Computed values

Sr3Mg2In7 [R-3m] was studied in r²SCAN, where its mean Bader charge (Sr) equals 1.31 e, its mean Bader charge (Mg) equals 1.34 e and its mean Bader charge (In) equals -0.94 e.